intermetallic Ir<sub>4</sub>AlIn<sub>2</sub>Sn<sub>3</sub> in P2/m | hybrid DFT (HSE06) | volume of the unit cell (Z = 1): 185.5 Å³